Calculations on largely disordered Tc3Zr on amorphous HfO2 with 7 O/nm² between them with DFT-r2SCAN (remark: a learned potential made the glass) yield a vacuum work function of the separated metal slab of 4.832 eV.